DFT results

1. Zn$_2$SnSb$_2$Te (space group R3m): r²SCAN+rVV10 volumetric mass density 5.71 g/cc, ΔE vs. competing phases 48 meV atom⁻¹, atomisation energy per atom 2.67 eV per atom, D(E$_F$) 0.08 per eV per atom
2. Au$_2$SnF$_8$ (space group P$\bar{1}$), free holes: r²SCAN + spin-orbit coupling (remark: The undoped crystal's own electrons and holes change the coefficient by 10 μV/K or more up to 10¹⁸ per cm³ at 900 K, and the second set's often at heavier doping and lower temperature too. Those values hang on the gap, and on giving electrons and holes the same relaxation time. r2SCAN usually makes a gap too narrow. HSE06 gives these bands a gap of 3.03 eV; The holes are so heavy that they may hop rather than move in bands, which the calculation assumes) Seebeck coefficient S at T = 300 K and doping concentration 1e+18 cm⁻³ 831 μV K⁻¹, Seebeck coefficient S at T = 300 K and doping concentration 1e+19 cm⁻³ 632 μV K⁻¹, Seebeck coefficient S at T = 300 K and doping concentration 1e+20 cm⁻³ 434 μV K⁻¹, Seebeck coefficient S at T = 300 K and doping concentration 1e+21 cm⁻³ 234 μV K⁻¹
3. RhIrZnSn (space group F$\bar{4}$3m), 193Ir Mössbauer spectrum: r²SCAN Ir IS vs. Ir metal -1.31 mm/s, quadrupole splitting (QS) at the Ir site 0.00 mm/s
4. Fe$_3$PtP$_4$ (space group Pm): r²SCAN magnetisation μ$_{0M}$ 0.058 T, spin polarisation P(E$_F$) 24 %
5. Zr$_4$Ag$_3$In (space group P4/mmm): HSE06 lowest zone-center optical phonon frequency (negative if imaginary) 64.13 cm⁻¹
6. NbCoAs (100) (space group Pnma), top layer Nb, then Co: r²SCAN electron work function 3.92 eV
7. CuCrW$_2$O$_8$ (space group C2/c): r²SCAN+U bulk elastic modulus 170 GPa
8. crystalline Ta$_3$Pd deposited on a-ZrO$_2$: r²SCAN with HSE06 band edges (remark: a learned potential made the glass; doubtful) hole barrier height 4.007 eV
9. Sc$_3$Pt$_2$Ag$_3$ (space group P$\bar{6}$2m): r²SCAN shear modulus of elasticity 37.1 GPa, E 99.6 GPa, lateral contraction ratio ν 0.34, volumetric mass density 9.34 g/cc, bulk modulus 104 GPa, universal anisotropy index A^U 0.26
10. LaMgAl$_3$ (space group I$\bar{4}$m2): r²SCAN bulk elastic modulus 65 GPa
11. SrLa2RhO6 (space group P21/c): HSE06 maximum magnitude of the atomic-sphere moment μ(Rh) 0.60 μB
12. RbSnCl$_3$ (space group P2$_1$): r²SCAN+rVV10 net magnetic moment μ 0.00 Bohr magnetons per atom
13. ZrFe$_2$CP (space group Cmcm): r²SCAN electric field gradient V$_{zz}$ at Zr 10.9 ×10²¹ V/m², quadrupole asymmetry parameter for zirconium 0.16, Zr quadrupolar coupling magnitude 46.4 MHz, highest nuclear quadrupole resonance frequency of zirconium 13.9 MHz, electric field gradient V$_{zz}$ at Fe 1.67 ×10²¹ V/m², quadrupole asymmetry parameter for iron 0.90
14. LaTa$_3$O$_9$ (space group P2$_1$/m): r²SCAN m$_h$* along b 3.3 m0, hole effective mass at 29 degrees from the direction perpendicular to the ab plane 3.7 m0, valence-band hole effective mass at an angle of 29° to a 27 m0
15. Mn$_3$F$_{10}$ (space group P$\bar{1}$): r²SCAN+U energy above hull (E$_{hull}$) 89 meV atom⁻¹, volumetric mass density 3.06 g/cc
16. ordered Cd$_{0.5}$Zn$_{0.5}$Te (space group R3m), Te antisite on the Cd site: r²SCAN+rVV10 with HSE06 band edges zero-phonon energy for hole capture at a centre of charge -1 1.11 eV, relaxation energy E$_{rel}$ (hole capture, initial charge -1) 0.66 eV, PL peak position for radiative hole capture by the -1 charge state 0.45 eV, emission linewidth at 300 K for hole capture by the -1 charge state 0.44 eV